First-principles data

Calculations on C18H14ClN3 (space group P-1) with r2SCAN+rVV10 yield an electron effective mass m* of 26.00 mₑ.